Calculated properties

Compound & Symmetry & Functional & Result \\
\hline
Lu$_{3}$AlO$_{6}$ & No. 36 & r2SCAN & Kurtz–Perry effective second-harmonic generation coefficient d$_{KP}$ 0.51 pm/V; largest second-harmonic generation d coefficient for all-parallel polarisations 0.89 pm/V; Miller's delta 0.024 pm/V \\
HfPtSn & No. 216 & r2SCAN & Kurtz–Perry effective second-harmonic generation coefficient d$_{KP}$ 58.2 pm/V; largest second-harmonic generation d coefficient for all-parallel polarisations 79.4 pm/V; refractive index n 3.835; Miller's delta 0.023 pm/V \\
γ-Sr$_{3}$WO$_{6}$ & - & r2SCAN & Kurtz–Perry effective second-harmonic generation coefficient d$_{KP}$ 0.50 pm/V; largest second-harmonic generation d coefficient for all-parallel polarisations 0.93 pm/V; Miller's delta 0.019 pm/V \\
Na$_{2}$BeO$_{2}$ & No. 14 & r2SCAN & Kurtz–Perry effective second-harmonic generation coefficient d$_{KP}$ 0.00 pm/V; largest second-harmonic generation d coefficient for all-parallel polarisations 0.00 pm/V \\
MgZnGeO$_{4}$ & No. 91 & r2SCAN & Kurtz–Perry effective second-harmonic generation coefficient d$_{KP}$ 0.00 pm/V; largest second-harmonic generation d coefficient for all-parallel polarisations 0.00 pm/V \\
Al$_{2}$CTe & No. 122 & r2SCAN & Kurtz–Perry effective second-harmonic generation coefficient d$_{KP}$ 18.7 pm/V; largest second-harmonic generation d coefficient for all-parallel polarisations 25.5 pm/V; Miller's delta 0.047 pm/V \\
TaRhSn & No. 216 & r2SCAN & Kurtz–Perry effective second-harmonic generation coefficient d$_{KP}$ 68.8 pm/V; largest second-harmonic generation d coefficient for all-parallel polarisations 94.0 pm/V; refractive index n 4.281; Miller's delta 0.013 pm/V \\
Ba4BiAsO & I4mm & r2SCAN & Kurtz–Perry effective second-harmonic generation coefficient d$_{KP}$ 20.9 pm/V; largest second-harmonic generation d coefficient for all-parallel polarisations 43.8 pm/V; Miller's delta 0.057 pm/V \\
RbZn$_{2}$(BO$_{3}$)Br$_{2}$ & No. 155 & r2SCAN & Kurtz–Perry effective second-harmonic generation coefficient d$_{KP}$ 0.44 pm/V; largest second-harmonic generation d coefficient for all-parallel polarisations 0.64 pm/V; Miller's delta 0.120 pm/V \\
BaPdWO$_{6}$ & No. 149 & r2SCAN & Kurtz–Perry effective second-harmonic generation coefficient d$_{KP}$ 2.42 pm/V; largest second-harmonic generation d coefficient for all-parallel polarisations 3.50 pm/V; Miller's delta 0.036 pm/V \\
ZnGa$_{2}$GeN$_{4}$ & No. 121 & r2SCAN & Kurtz–Perry effective second-harmonic generation coefficient d$_{KP}$ 4.36 pm/V; largest second-harmonic generation d coefficient for all-parallel polarisations 5.96 pm/V; Miller's delta 0.046 pm/V \\
Ag$_{2}$BeSnSe$_{4}$ & No. 82 & r2SCAN & Kurtz–Perry effective second-harmonic generation coefficient d$_{KP}$ 85.2 pm/V; largest second-harmonic generation d coefficient for all-parallel polarisations 116 pm/V; Miller's delta 0.221 pm/V \\
ScAsO3 & R3m & r2SCAN & Kurtz–Perry effective second-harmonic generation coefficient d$_{KP}$ 4.95 pm/V; largest second-harmonic generation d coefficient for all-parallel polarisations 6.45 pm/V; Miller's delta 0.239 pm/V \\
ordered Mg$_{0.5}$Cd$_{0.5}$Te$_{0.75}$Se$_{0.25}$ & No. 5 & r2SCAN & Kurtz–Perry effective second-harmonic generation coefficient d$_{KP}$ 20.2 pm/V; largest second-harmonic generation d coefficient for all-parallel polarisations 28.0 pm/V; Miller's delta 0.177 pm/V \\
LiBeSb & No. 186 & r2SCAN & Kurtz–Perry effective second-harmonic generation coefficient d$_{KP}$ 68.4 pm/V; largest second-harmonic generation d coefficient for all-parallel polarisations 136 pm/V; Miller's delta 0.055 pm/V \\
Li2In2GeS6 & Cc & r2SCAN & Kurtz–Perry effective second-harmonic generation coefficient d$_{KP}$ 4.29 pm/V; largest second-harmonic generation d coefficient for all-parallel polarisations 7.73 pm/V; Miller's delta 0.079 pm/V \\
KSn$_{4}$(PO$_{4}$)$_{3}$ & No. 161 & r2SCAN & Kurtz–Perry effective second-harmonic generation coefficient d$_{KP}$ 1.22 pm/V; largest second-harmonic generation d coefficient for all-parallel polarisations 1.44 pm/V; Miller's delta 0.103 pm/V \\
Hg$_{2}$TeO$_{3}$ & No. 28 & r2SCAN & Kurtz–Perry effective second-harmonic generation coefficient d$_{KP}$ 6.44 pm/V; largest second-harmonic generation d coefficient for all-parallel polarisations 12.9 pm/V; Miller's delta 0.102 pm/V \\
CaWO4 & Cmc21 & r2SCAN & Kurtz–Perry effective second-harmonic generation coefficient d$_{KP}$ 9.31 pm/V; largest second-harmonic generation d coefficient for all-parallel polarisations 12.6 pm/V; Miller's delta 0.180 pm/V \\
LaYS$_{2}$F$_{2}$ & No. 99 & r2SCAN & Kurtz–Perry effective second-harmonic generation coefficient d$_{KP}$ 2.68 pm/V; largest second-harmonic generation d coefficient for all-parallel polarisations 4.34 pm/V; Miller's delta 0.034 pm/V \\